DFT results

compound; symmetry; theory; result
stannite ZnAg₂SiS₄; -; DFT-PBEsol; unit cell volume (Z = 2) 322.7 Å³
ZnCdMgSe₃; P3m1; MACE-MPA-0+D3(BJ) (machine-learned potential); "unit cell volume 155.2 Å³; number of formula units Z 1; volume per atom 25.86 Å³"
IrY₄Te₃; I4/mmm; DFT-PBEsol; "conventional cell volume (32 atoms) 856.1 Å³; volume per atom 26.75 Å³"
AgPtNb₃W₃; Pmmm; DFT (LDA); "conventional cell volume (Z = 1) 129.0 Å³; volume per atom 16.13 Å³"
Li₄RbCsBr₆; C2/m; PBEsol+D3(BJ); unit cell volume (Z = 2) 633.4 Å³
Np₃U₂O₁₀; P-1; r²SCAN+U; "unit-cell volume 202.5 Å³; number of formula units Z 1"
PtZrS₂Se₂; Pm; r²SCAN+rVV10; volume of the conventional unit cell (Z = 1) 132.2 Å³
Sn₂GePb; P3m1; WC; unit cell volume (Z = 1) 131.6 Å³
CuAgCd2Ga2Se6; P1; DFT (r2SCAN); volume of the conventional unit cell (12 atoms) 301.4 Å³
lutetium oxyselenide; P-3m1; DFT (r2SCAN); unit cell volume (5 atoms) 81.00 Å³
Al₂CuPd; P4/mmm; DFT (r2SCAN); "cell volume V 54.40 Å³; number of formula units Z 1; volume per atom 13.60 Å³"
HfZrTa2Si2; Cm; DFT (r2SCAN); "cell volume 207.9 Å³; number of formula units Z 2"